DFT results

Calculations on Zn4SeS3 (P-43m) with SCAN yield a unit cell volume of 160.8 Å³ and a number of formula units Z of 1. With PBEsol, we obtain for ordered Rb₀.₅K₁.₅Se (P4̄m2) a unit cell volume of 229.2 Å³ and a number of atoms in the cell of 6. With r2SCAN+U, we obtain for Co1 F6 K1 Ni1 (Cccm) a volume of the conventional unit cell of 482.4 Å³ and a number of formula units Z of 4. Calculations on Au1 In4 Rh1 (P4/mmm) with r2SCAN+SOC yield a unit cell volume of 133.0 Å³ and a number of atoms in the cell of 6. Calculations on N3 Ti1 Zr2 (P3̄m1) with PBEsol yield a unit cell volume of 65.83 Å³ and a number of formula units Z of 1. Calculations on S4 Se1 Ti1 (P2/m) with LDA (remark: doubtful: it relaxed to a cell whose proportions differ from the given one's by over 8%) yield a unit cell volume (Z = 1) of 112.4 Å³. With r2SCAN+rVV10, we obtain for bismuth tungstate (Pca2₁) a unit cell volume of 483.1 Å³ and a number of formula units Z of 4. With PET-MAD-S 1.6 (machine-learned potential), we obtain for BeZnPb2As4 (C2) a conventional cell volume of 399.6 Å³, a number of atoms in the cell of 16 and a volume per atom of 24.98 Å³. Calculations on CuGePS (R3m) with HSE06 yield a conventional cell volume (hexagonal axes, Z = 3) of 227.0 Å³. Calculations on C7 Hf5 Ti2 (R3m) with r²SCAN yield a unit cell volume (hexagonal axes, Z = 3) of 628.6 Å³. Calculations on Ga2 Mo1 (Cmcm) with HSE06 yield a cell volume (Z = 4) of 180.5 Å³. With r²SCAN, we obtain for Ca1 Cs2 O4 Sn1 (P1) a conventional cell volume (Z = 3) of 424.3 Å³ and a volume per atom of 17.68 Å³.